Computed values

Formula	Space group	System	Method	Result	observed
Cs2 Mo3 O12 Se1	P6<sub>3</sub>, hexagonal	temp. 600 K	r2SCAN	a-axis phonon thermal conductivity κ<sub>ph</sub> 1.0 W m⁻¹ K⁻¹; b-direction phonon thermal conductivity k<sub>ph</sub> 1.0 W m⁻¹ K⁻¹; lattice part of the thermal conductivity along c 0.48 W m⁻¹ K⁻¹	-
Ag1 Ge1 Yb1	P-62m, hexagonal	-	r2SCAN	ρ 9.49 g/cc; decomposition energy ΔE<sub>d</sub> (compound minus competing phases) -18 meV per atom; atomization energy per atom 3.49 eV/atom; DOS at E<sub>F</sub> 1.73 per eV per atom	density 9.801 g/cm³ (ZrNiAl type, 298 K, from lattice constants)
Al3 La4 Zn1	P4/mmm, tetragonal	-	r2SCAN	shortest La–Zn distance 3.26 Å; shortest La–Al distance 3.28 Å	-
Ag1 Ni1 Sb6	C2/m, monoclinic	-	r2SCAN+rVV10	number of 3d electrons per nickel atom in filled states 8.9; occupied Ni 3d band center relative to the Fermi level -2.47 eV; number of 4d electrons per silver atom in filled states 9.7; occupied Ag 4d band center relative to the Fermi level -5.54 eV; number of 5s electrons per antimony atom in filled states 1.8; occupied Sb 5s band center relative to the Fermi level -9.43 eV	-